Simulation summary

At the r2SCAN+rVV10 level, amorphous Hf65Y27Sc8 oxide (remark: a learned potential made the glass) shows a density of 8.075 g/cm³, a Young's modulus of 138.561 GPa, a mean coordination of the cations of 6.471, a mean bond length of 2.166 Å and a formation energy of -3.789 eV/atom.